Simulation summary

- rhombohedral ordered Sc0.5Al0.5N (R3m, rhombohedral): PET-OMAD-S (machine-learned potential) VRH shear modulus G 62.08 GPa, Young's modulus (Voigt–Reuss–Hill average) 165.3 GPa, C11 273.4 GPa, C12 111.6 GPa, C13 93.56 GPa, C33 325.9 GPa
- orthorhombic Nb11Mo intermetallic (Immm, orthorhombic): PET-MAD-S 1.6 (machine-learned potential) VRH shear modulus G 16.04 GPa, Young's modulus (Voigt–Reuss–Hill average) 45.92 GPa, Poisson's ratio (Voigt–Reuss–Hill average) 0.432, speed of sound (longitudinal, polycrystalline) 3.941 km s⁻¹, isotropic aggregate VS 1.367 km s⁻¹, Debye temperature ΘD from the average sound velocity 176.4 K